First-principles data

At the r2SCAN+rVV10 level, HfP2Se6 (C2, #5) shows a conventional cell volume of 490.3 Å³ and a number of atoms in the cell of 18. According to revPBE+D3, hexagonal GaS has a conventional cell volume (8 atoms) of 167.7 Å³. According to HSE06, BaPb2F6 (Immm, #71) has a volume of the unit cell (Z = 2) of 329.9 Å³ and a volume per atom of 18.33 Å³. According to HSEsol, Cs2PtBr2Cl4 (I4/mmm, #139) has a unit-cell volume (Z = 2) of 558.4 Å³. At the PBEsol level, Au5Ag6Sb3 (P3m1, #156) shows a cell volume V of 263.8 Å³ and a number of formula units Z of 1. According to PBE, FeCo7 (P4/mmm) has a unit cell volume of 88.68 Å³ and a number of formula units Z of 1. At the PBEsol+D3 level, In2GaSb3 (I-4m2, #119) shows a unit cell volume (Z = 2) of 389.8 Å³ and a volume per atom of 32.49 Å³. According to PBEsol, Cd2SeTe (P4/mmm, #123) has a unit cell volume of 99.34 Å³ and a number of formula units Z of 1.